Calculated properties

Ca2Rh3Sb in R-3m was studied in DFT-LDA, where its unit cell volume (hexagonal axes) equals 327.0 Å³, its number of formula units Z equals 3 and its volume per atom equals 18.17 Å³.

Within BEEF-vdW, Cu2InAlTe4 in I-4 is found to have a cell volume V (16 atoms) of 486.1 Å³.

Within GGA-PBEsol, WCoCu in Imm2 is found to have a volume of the unit cell (6 atoms) of 73.46 Å³ and a volume per atom of 12.24 Å³.

monoclinic Al<sub>2</sub>InScN<sub>4</sub> in C2/m was studied in optB88-vdW, where its volume of the unit cell equals 164.6 Å³, its number of formula units Z equals 2 and its volume per atom equals 10.28 Å³.

tetragonal NiIrSi<sub>4</sub> in P4/mmm was studied in GGA-PBEsol, where its unit cell volume (Z = 1) equals 84.72 Å³.

orthorhombic Al<sub>6</sub>Ir<sub>2</sub>CoNbTi<sub>2</sub> in Amm2 was studied in HSE06 hybrid DFT, where its unit cell volume equals 346.4 Å³ and its number of formula units Z equals 2.

Within GGA-PBEsol, rock-salt SnSb in Fm-3m is found to have a unit-cell volume (8 atoms) of 224.4 Å³.

cubic Mo<sub>5</sub>W<sub>3</sub> in Im-3m was studied in DFT-LDA, where its unit cell volume equals 242.0 Å³ and its number of atoms in the cell equals 16.